r²SCAN run on Mg₃NbRh₄ (I4/mmm) finished: wavelength (dip in reflectance) = 420 nm, reflectance (dip in reflectance) = 50 %
r²SCAN run on Sr₂CuIO₆ (I4/m) finished: wavelength (dip in reflectance) = 440 nm, reflectance (dip in reflectance) = 5 %
r²SCAN run on Mg₃AgAu₁₂ (P4/mmm) finished: wavelength (dip in reflectance) = 460 nm, reflectance (dip in reflectance) = 50 %
r²SCAN run on Mg₆ZnGa₅ (Cmmm) finished: wavelength (dip in reflectance) = 550 nm, reflectance (dip in reflectance) = 69 %
r²SCAN run on Y2Pt6B (P-3m1) finished: wavelength (dip in reflectance) = 550 nm, reflectance (dip in reflectance) = 49 %
r²SCAN run on Y₄ScSe₅ (I4/m) finished: wavelength (dip in reflectance) = 400 nm, reflectance (dip in reflectance) = 6 %
r²SCAN run on Zr2MoRu (P4/mmm) finished: wavelength (dip in reflectance) = 460 nm, reflectance (dip in reflectance) = 47 %
r²SCAN run on Rh₂PtSn₄ (R3̄m) finished: wavelength (dip in reflectance) = 580 nm, reflectance (dip in reflectance) = 47 %